r²SCAN run on CsRuO2 (cesium ruthenium oxide) (I-42d, No. 122) finished: unit cell volume (Z = 4) = 297.9 Å³, volume per atom = 18.62 Å³
PET-OMat-S (machine-learned potential) run on Hg2Zn5S5Te2 (R3m, No. 160) finished: unit cell volume (hexagonal axes, Z = 3) = 1037 Å³
HSE run on SnGe2C (Pmm2, No. 25) finished: unit cell volume (4 atoms) = 75.96 Å³, volume per atom = 18.99 Å³
GGA-PBEsol run on BaNi2Sn2O7 (barium nickel tin oxide) (I4/mmm, No. 139) (remark: not the ground state) finished: unit cell volume = 289.9 Å³, number of formula units Z = 2, volume per atom = 12.08 Å³